Computed values

Crystal	Symmetry	Method	Distance between the nearest vanadium and oxygen atoms [Å]	Distance between the nearest lutetium and oxygen atoms [Å]	Distance between the nearest cesium and oxygen atoms [Å]
Cs₃LuV₂O₈	P2₁/m	DFT-r2SCAN	1.66	2.21	2.93